Computed values

compound  space group  method  result
C₁₆H₂₂Br₆F₂N₂Sn  P1̄, #2  HSE06+D3(BJ)  cell volume (49 atoms) 601.0 Å³
Cu8Au4Ga  Pmm2  DFT-r2SCAN  cell volume (Z = 1) 183.4 Å³
intermetallic Y₂ZnIn  P4/mmm, #123  BEEF-vdW  cell volume 99.68 Å³; number of formula units Z 1
intermetallic Zr₄Ir₂Co  R3̄m, #166  CHGNet 0.3.0 (machine-learned potential)  cell volume (hexagonal axes, Z = 3) 411.3 Å³; volume per atom 19.59 Å³
lutetium scandium oxide LuScO₃  P6₃cm, #185  DFT-r2SCAN  cell volume (Z = 6) 389.1 Å³
intermetallic HoIr  Pm3̄m, #221  MS2  cell volume 37.92 Å³; number of atoms in the cell 2
InAs₂Se₆  C2/c, #15  DFT-r2SCAN  cell volume (36 atoms) 1189 Å³; volume per atom 33.02 Å³
α-RuP₄  P2₁/c, #14  DFT-PBEsol  cell volume (Z = 2) 151.8 Å³
Au  -  DFT-PBEsol  cell volume 67.90 Å³; number of atoms in the cell 4
titanium vanadium silicide Ti₃VSi₈  Amm2, #38  BLYP  cell volume (24 atoms) 361.7 Å³; volume per atom 15.07 Å³
YMgSi2Te6  R3  r2SCAN+rVV10  cell volume (hexagonal axes, 30 atoms) 927.3 Å³; volume per atom 30.91 Å³
zinc beryllium telluride ZnBeTe₂  I4̄2d, #122  r2SCANh  cell volume (16 atoms) 406.1 Å³